DFT results

Q: What does GGA-PBEsol give for CoFe₃AlZr [R3m, #160] (remark: not the ground state)?
A: The conventional cell volume (hexagonal axes) is 226.8 Å³ and the number of atoms in the cell is 18.